DFT results

At the r2SCAN+rVV10 level, BiAuS2 (R-3m) shows a distance between the nearest gold and sulfur atoms of 2.26 angstrom and a distance between the nearest bismuth and sulfur atoms of 2.81 angstrom. According to r2SCAN+rVV10, PbCl2-type Cl$_2$Eu has a distance between the nearest europium and chlorine atoms of 2.88 angstrom. According to r2SCAN, monoclinic LuO$_6$ReSr$_2$ (P2$_1$/c) has a distance between the nearest rhenium and oxygen atoms of 1.94 angstrom, a distance between the nearest lutetium and oxygen atoms of 2.16 angstrom and a distance between the nearest strontium and oxygen atoms of 2.55 angstrom. At the r2SCAN level, ZnO (F-43m) shows a distance between the nearest zinc and oxygen atoms of 1.97 angstrom. At the r2SCAN level, orthorhombic As$_5$Ca$_3$Cu$_6$ (Pmmn) shows a distance between the nearest copper and arsenic atoms of 2.41 angstrom, a shortest Cu–Cu bond length of 2.49 angstrom and a distance between the nearest calcium and arsenic atoms of 3.02 angstrom. At the r2SCAN level, rhombohedral Ru$_3$S$_8$ (R$\bar{3}$) shows a shortest S–S bond length of 2.08 angstrom and a distance between the nearest ruthenium and sulfur atoms of 2.34 angstrom. At the r2SCAN level, trigonal C$_2$ScTe$_2$Zr$_3$ (P3m1) shows a distance between the nearest zirconium and carbon atoms of 2.36 angstrom, a distance between the nearest scandium and carbon atoms of 2.39 angstrom and a distance between the nearest zirconium and tellurium atoms of 2.95 angstrom. According to r2SCAN+rVV10, monoclinic AgHfSSe$_2$Tl (P2$_1$/m) has a distance between the nearest silver and selenium atoms of 2.58 angstrom, a distance between the nearest hafnium and sulfur atoms of 2.58 angstrom, a distance between the nearest hafnium and selenium atoms of 2.65 angstrom and a distance between the nearest thallium and sulfur atoms of 3.25 angstrom.